[r²SCAN] Ba-Mg-Sn compound Ba2Mg3Sn4 in C2/m, No. 12: volume = 30.6 Å³ per atom
[r²SCAN] Mn2P3 (manganese phosphide) in C2/m, No. 12: volume = 13.6 Å³ per atom
[PBEsol] Cu-Zn compound Cu4Zn3 in Immm, No. 71, external pressure of 7.5 GPa: volume = 11.6 Å³ per atom
[HSE06] NbW3Si8 in Pmmm: volume = 13.6 Å³ per atom
[r²SCAN] CdAg2SiO4 in I-4, No. 82: volume = 13.3 Å³ per atom
[r²SCAN] Sc-Hf-V compound ScHf3V8 in Cm, No. 8: volume = 17.0 Å³ per atom
[r²SCAN] Ta2Si6C7Ge in R3m: volume = 12.3 Å³ per atom
[r²SCAN] Ba2PdGa3Ge4 (barium palladium gallium germanide) in P-4m2, No. 115: volume = 22.3 Å³ per atom
[r2SCAN+D3(BJ)] Hf2SSe2Te in P3m1, -0.75% uniaxial strain along [11-20]: volume = 25.7 Å³ per atom
[r2SCAN+rVV10] K-Au-Ga compound KAu11Ga20 in P4mm, No. 99: volume = 19.0 Å³ per atom
[r²SCAN] Sr-Pt-In compound Sr3Pt3In in C2/m, No. 12: volume = 26.2 Å³ per atom
[MACE-MPA-0 (machine-learned potential)] Ba2LaBiO6 (barium lanthanum bismuth oxide) in Fm-3m, No. 225: volume = 17.8 Å³ per atom